Calculated properties

| Formula | Symmetry | Theory | Result |
|---|---|---|---|
| Ba2SrHf3O9 | P4/mmm | SevenNet-0 (machine-learned potential) | volume of the conventional unit cell 219.3 Å³; number of atoms in the cell 15 |
| CO2 (carbon dioxide) | Ima2 | MACE-MPA-0 (machine-learned potential) | volume of the conventional unit cell 230.2 Å³; number of formula units Z 8 |
| NHS2F6 | P1 | r2SCAN+D4 | cell volume V 140.2 Å³; number of atoms in the cell 10 |
| In1 Ni2 Sb1 | P-6m2 | r2SCAN+rVV10 | volume of the conventional unit cell (4 atoms) 67.43 Å³ |
| As1 Li1 Na2 S4 | I-42m | DFT-HSE06 | volume of the unit cell (Z = 2) 364.6 Å³ |
| Bi2 Pt1 Sr1 | Cmmm | DFT-r2SCAN | cell volume 238.8 Å³; number of formula units Z 2; volume per atom 29.85 Å³ |
| Ba1 Cl1 Lu1 O2 | Cmcm | DFT-r2SCAN | conventional cell volume (20 atoms) 395.2 Å³ |
| C1 Sn3 | P-4m2 | DFT-PBEsol | cell volume 94.67 Å³; number of atoms in the cell 4 |